Simulation summary

K3Al2As3 [P21/m] | r²SCAN+rVV10 | wave-like tunneling fraction of the lattice thermal conductivity at 300 K from r2SCAN with van der Waals corrections: 15 % | mean phonon Γ/ω (r2SCAN+vdW, 300 K): 2.8 % | thermal-conductivity-weighted median phonon mean free path at 300 K from r2SCAN BTE calculations: 9.7 nm | direction-averaged phonon thermal conductivity of the isotopically pure crystal at 300 K from the Boltzmann transport equation with r2SCAN: 1.25 W m⁻¹ K⁻¹ | four-phonon scattering rate of heat-carrying phonons normalized to their total rate at 300 K (Boltzmann equation, r2SCAN functional): 10 % | maximum directional lattice thermal conductivity at 300 K from the Boltzmann transport equation with r2SCAN: 1.71 W m⁻¹ K⁻¹